Simulation summary

When intermetallic VHg2Ga (P4/mmm) is calculated with r²SCAN+SOC, the volume of the conventional unit cell is 70.03 Å³, the number of formula units Z is 1 and the volume per atom is 17.51 Å³.

When hafnium fluoride (HfF3) (P63/mcm) is calculated with r²SCAN+rVV10, the volume of the conventional unit cell is 113.0 Å³ and the number of formula units Z is 2.

When strontium titanium germanide (SrTiGe) (P4/nmm) is calculated with DFT (PBE), the volume of the conventional unit cell is 167.4 Å³ and the number of formula units Z is 2.

We ran MACE-MPA-0 (machine-learned potential) on tantalum arsenide (TaAs) (I41md) and found that its volume of the conventional unit cell (Z = 4) is 139.6 Å³.

We ran r²SCAN+rVV10 on potassium hafnium phosphide (K2HfP2) (Ibam) and found that its volume of the conventional unit cell (20 atoms) is 619.0 Å³ and its volume per atom is 30.95 Å³.

When Y3Ta3NiOsIr4Sb6 (Pmm2) is calculated with r2SCAN meta-GGA, the volume of the conventional unit cell is 380.2 Å³ and the number of formula units Z is 1.

We ran DFT-LDA on lithium indium oxide (LiInO2) (P4/nmm) and found that its volume of the conventional unit cell is 89.63 Å³, its number of formula units Z is 2 and its volume per atom is 11.20 Å³.

We ran r2SCAN meta-GGA on CrVO4-III and found that its volume of the conventional unit cell (Z = 4) is 274.6 Å³.

When Mn3S4 (Fd-3m) is calculated with DFT (PBE) (remark: not the ground state), the volume of the conventional unit cell is 1039 Å³ and the number of atoms in the cell is 56.

When strontium palladium plutonium selenide (SrPdPuSe3) (Cmcm) is calculated with r2SCAN meta-GGA, the volume of the conventional unit cell is 598.1 Å³ and the number of formula units Z is 4.

When D019 Co3Mo is calculated with AM05, the volume of the conventional unit cell is 87.69 Å³, the number of atoms in the cell is 8 and the volume per atom is 10.96 Å³.

We ran DFT (PBEsol) on AlBNAs (R3m) and found that its volume of the conventional unit cell (hexagonal axes) is 148.8 Å³, its number of atoms in the cell is 12 and its volume per atom is 12.40 Å³.

We ran r2SCAN meta-GGA on Cs4CoO2I (Immm) and found that its volume of the conventional unit cell (16 atoms) is 677.6 Å³.

We ran MS2 on IrPt5Zn3Al3 (P3m1) and found that its volume of the conventional unit cell (12 atoms) is 166.6 Å³.

We ran rev-vdW-DF2 on GaPN2 (P-62m) and found that its volume of the conventional unit cell is 145.0 Å³, its number of formula units Z is 3 and its volume per atom is 12.09 Å³.

We ran PET-OMat-S (machine-learned potential) on ordered Cd0.25Zn0.75Se0.5S0.25Te0.25 (Cmm2) and found that its volume of the conventional unit cell (32 atoms) is 820.3 Å³.

When MgZnO2 (P3m1) is calculated with DFT (PBEsol), the volume of the conventional unit cell is 47.31 Å³, the number of atoms in the cell is 4 and the volume per atom is 11.83 Å³.

When LiNiC2O6 (R-3) is calculated with r2SCAN meta-GGA, the volume of the conventional unit cell (hexagonal axes, Z = 3) is 265.4 Å³.

When CaCu2V2O8 (P21/c) is calculated with r²SCAN+U, the volume of the conventional unit cell is 677.6 Å³ and the number of atoms in the cell is 52.

We ran r²SCAN+rVV10 on copper niobium selenide (CuNbSe2) (Pbca) and found that its volume of the conventional unit cell (32 atoms) is 592.6 Å³ and its volume per atom is 18.52 Å³.

We ran r2SCAN meta-GGA on intermetallic YUPt6 (P4/mmm) and found that its volume of the conventional unit cell is 139.8 Å³ and its number of atoms in the cell is 8.

When C12H8N2Se4 (P-1) is calculated with rVV10, the volume of the conventional unit cell is 320.3 Å³ and the number of atoms in the cell is 26.

When intermetallic Y3Cu2AgAl3 (P-6) is calculated with DFT (PBEsol), the volume of the conventional unit cell (Z = 1) is 173.3 Å³ and the volume per atom is 19.26 Å³.

We ran SCAN+rVV10 on ordered In0.75Al0.25P (Cmmm) and found that its volume of the conventional unit cell is 310.7 Å³ and its number of atoms in the cell is 16.

We ran SevenNet-0 (machine-learned potential) on ordered Zr0.8Ti0.2In (P4/mmm) and found that its volume of the conventional unit cell (10 atoms) is 216.3 Å³.

We ran PET-OMat-S+D3(BJ) (machine-learned potential) on Sb2Se3 (Pnma) and found that its volume of the conventional unit cell (20 atoms) is 528.1 Å³ and its volume per atom is 26.41 Å³.

We ran r2SCAN meta-GGA on cubic TiLaO3 and found that its volume of the conventional unit cell (5 atoms) is 60.97 Å³.

We ran r²SCAN+rVV10 on NaGeCl3 (R3c) and found that its volume of the conventional unit cell (hexagonal axes) is 835.5 Å³, its number of formula units Z is 6 and its volume per atom is 27.85 Å³.

When Ca3ZnV12O32 (C2/m) is calculated with HSE06 hybrid DFT, the volume of the conventional unit cell is 1254 Å³ and the number of formula units Z is 2.

When K2N2F (C2/m) is calculated with DFT (PBEsol), the volume of the conventional unit cell is 180.7 Å³ and the number of atoms in the cell is 10.

When intermetallic EuPdIn2 (Cmcm) is calculated with r2SCAN meta-GGA, the volume of the conventional unit cell is 377.0 Å³ and the number of formula units Z is 4.

When MgZn4Se4Te (Imm2) is calculated with PET-MAD-S 1.6+D3(BJ) (machine-learned potential), the volume of the conventional unit cell is 482.1 Å³ and the number of formula units Z is 2.